First-principles data

1. rhombohedral ordered Ge1.5Si1.5N4 (R-3m): PBE+D3(BJ) unit-cell volume (hexagonal axes) 386.8 Å³, number of atoms in the cell 42
2. monoclinic Sr2MgPb3 (Cm): HSE06 cell volume V (Z = 2) 391.9 Å³, volume per atom 32.66 Å³